| compound | symmetry | case | functional | remark | result |
|---|---|---|---|---|---|
| CsRb2VCl6 | P21/m | - | r2SCAN+U+rVV10 | - | cell volume per atom 34.7 Å3/atom |
| perovskite calcium iridate | - | - | DFT-HSE06 | - | electron effective mass along the lightest direction 0.29 m_0; electron effective mass along the heaviest direction 1.1 m_0; electron DOS mass mde 1.0 m_0; effective conduction band density of states (300 K) 2.6e+19 per cm³; hole mass 1.5 m_0; smallest eigenvalue of the hole effective mass tensor 1.1 m_0 |
| CaPtCd2 | Pnma | - | DFT-r2SCAN | - | cell volume per atom 22.4 Å3/atom |
| As₂Se₂S | #12 | - | r2SCAN+rVV10 | - | principal component of the electric field gradient at the sulfur site 6.07 ×10²¹ V/m²; S quadrupolar asymmetry parameter ηQ 0.25; unsigned quadrupole coupling constant (QCC) of S 10.2 MHz; frequency of the uppermost S NQR line 5.15 MHz |
| La₆N₂Se₃S | #12 | - | DFT-r2SCAN | - | real part of the dielectric function at 633 nm 0.46; imaginary part of the relative permittivity at 633 nm 1.8 |
| Li2SrBr4 | C2/m | - | r2SCAN+rVV10 | - | heat of formation -1.98 eV atom⁻¹ |
| TaNi₄Cu | #216 | - | DFT-r2SCAN | - | colour parameter L* 80; redness (a*) 6; CIELAB b* (+ yellow, − blue) 3; metric chroma C*ab 7 |
| Cs₃Sr₂CaCl₉ | #164 | - | r2SCAN+rVV10 | - | electron DOS mass mde 0.41 m_0; effective conduction band density of states (300 K) 6.6e+18 per cm³; energy offset of the second conduction band from the first 0.44 eV; hole mass 2.8 m_0; valence band DOS mass 9.6 m_0; hole effective density of states (Nv) at room temperature 7.5e+20 per cm³ |
| GaV₃O₉ | #15 | - | DFT-HSE06 | - | calculated E_gap 3.95 eV |
| KTaO₃/LaSc₀.₅Ga₀.₅O₃ interface, pseudomorphic on SrHf₀.₅Ti₀.₅O₃(001) | - | - | a dielectric-dependent hybrid+SOC | - | VBO (KTaO3 − LaSc0.5Ga0.5O3) -0.072 eV; calculated energy gap of KTaO₃ 3.755 eV; calculated energy gap of LaSc0.5Ga0.5O3 6.508 eV |
| magnesium carbodiimide | #194 | [11̄00] axis strained uniaxially by -2.4% | HSE06+BSE | - | electron–hole binding energy of the lowest direct excitonic state 1.197 eV; real part of the complex refractive index at 589 nm with excitonic effects 1.931 |
| MgZn3Se4 | Pmn21 | - | a photovoltaic cell's simulation (drift-diffusion, with HSE06's gap and AMSET on r2SCAN's bands) | - | power conversion efficiency under 450 nm laser illumination 64.0 %; fill factor (FF) under a 450 nm laser 84 %; Jsc/Pin (450 nm laser) 354 mA/W; PV cell open circuit voltage under laser light (λ = 450 nm) 2.15 V |
| RhPd6Cu | P4/mmm | - | DFT-r2SCAN | - | ρλ along the worst axis 14.4 ×10⁻¹⁶ Ω m²; transport spin polarization Pt 15 % |
| SrMgSi | #194 | - | DFT-r2SCAN | - | unsigned quadrupole coupling constant (QCC) of Mg 18.0 MHz; frequency of the uppermost Mg NQR line 5.39 MHz; principal component of the electric field gradient at the silicon site 0.90 ×10²¹ V/m²; Si quadrupolar asymmetry parameter ηQ 0.00 |
| mercury(II) tungstate | #15 | - | DFT-r2SCAN | - | rms vibrational amplitude of Hg in the a direction at 298 K 0.081 angstrom; u_rms(Hg) along b at 298 K 0.113 angstrom; u_rms,∥c(Hg, 298 K) 0.098 angstrom; rms vibrational amplitude of W in the a direction at 298 K 0.077 angstrom; u_rms(W) along b at 298 K 0.080 angstrom; u_rms,∥c(W, 298 K) 0.072 angstrom |
| C₁₆H₁₂O₅S | #2 | - | r2SCAN+SOC | - | hole-band spin splitting 0.00 meV; valence-band linear Rashba/Dresselhaus spin-splitting coefficient 0.00 eV Å; spin splitting ΔCB 0.00 meV; spin-splitting coefficient αCB 0.00 eV Å |
| Pd2Te7 | R-3 | - | r2SCAN+rVV10 | - | E_exfol 32.9 meV Å⁻²; exfoliation energy E_exf (dispersion term omitted) 15.3 meV Å⁻² |
| WIr(110) surface | #123 | 7.8 Å slab | PET-OMat-S (machine-learned potential) | - | surface energy 3.27 J m⁻² |
| Sr4Nb2O9 | P63/m | - | DFT-r2SCAN | - | ε_inf 3.55; ionic contribution to the dielectric constant 14.1; refractive index n 1.89; birefringence δ 0.106; normal-incidence reflectivity from ε∞ 0.094; electronic polarisability 25.8 Å³ per formula unit |
| CrCoAs₂ | #164 | - | DFT-r2SCAN | - | colour parameter L* 72; redness (a*) 0.00; CIELAB b* (+ yellow, − blue) 4; metric chroma C*ab 4 |
| zirconium orthosilicate | #141 | silicon–oxygen divacancy (Vac_Si–Vac_O) | DFT-HSE06 | v_O–v_Si can rearrange into a lower defect; v_Si(0) can rearrange into a lower defect; the host may rearrange around v_Si(0); v_Si can rearrange into a lower defect | binding energy Eb (neutral pair from neutral constituents, positive = bound) 6.01 eV |
| CaWO4 | I41/a | - | DFT-r2SCAN | - | minimum optical phonon frequency ω_min at the Γ point (imaginary modes negative) 84.73 1/cm |
| GaRuO₄ | #14 | double counting: fixed, bands: r2scan, kelvin: 600 | r2SCAN+DMFT at 600 K with a fixed double counting | - | percentage of magnetic-ion-derived states at the poorer edge of the DMFT gap Eg, reported as 0 if Eg is zero or set by a wide band 0.00 % |
| C₅H₁₀N₂O₆ | #4 | 8 GPa | rVV10 | doubtful: the cell isn't fully relaxed | minimum optical phonon frequency ω_min at the Γ point (imaginary modes negative) 79.18 1/cm |
| LuCrF6 | Fm-3m | - | DFT-HSE06 | - | size of the largest magnetic moment inside any chromium atomic sphere 2.43 μB |
| tuite (TCP) | - | calcium vacancy defect, Wyckoff 6c, x = 0, y = 0, z = 0.2 | r2SCAN with HSE06 band edges | further charges may be stable | (-2/-1) CTL above the VBM 1.65 eV; (-2/-1) CTL below the CBM 5.83 eV |
| MgY₂ScO | #123 | - | DFT-r2SCAN | - | DOS near EF (about ±0.2 eV) 0.783 states/eV per atom |
| AlRu₂O₆ | #136 | - | DFT-r2SCAN | - | bulk modulus B0 253 GPa |
| C₁₀H₁₂Cl₂CuN₄O₂ | #2 | - | r2SCAN+rVV10 | - | 3d-projected electron count per Cu site in the occupied bands 9.3; mean energy of the filled copper 3d states measured from the valence band edge -2.19 eV; 2p-projected electron count per C site in the occupied bands 2.7; mean energy of the filled carbon 2p states measured from the valence band edge -5.38 eV; 2p-projected electron count per O site in the occupied bands 5.0; mean energy of the filled oxygen 2p states measured from the valence band edge -4.35 eV |
| Mg4Rh3Ag | I4/mmm | - | DFT-r2SCAN | - | reflectance (λ = 450 nm) 51 %; reflectance (λ = 550 nm) 59 %; reflectance (λ = 633 nm) 63 %; reflectance (λ = 650 nm) 64 % |
| FrKBrCl | #10 | - | PET-MAD-S 1.6 (machine-learned potential) | - | bulk modulus B0 14 GPa |
| Au₂Al | #62 | - | DFT-r2SCAN | - | unscreened Drude plasma frequency ħω_p 6.78 eV; unscreened plasma energy (minimum over polarisation directions) 5.77 eV; −ε1/ε2 at 633 nm 0.73; fraction of incident sunlight absorbed by an opaque specimen 25 %; luminous transmittance of a 10 nm thick film 17 %; hyperbolic spectral bandwidth Δ(ħω) 0.00 eV |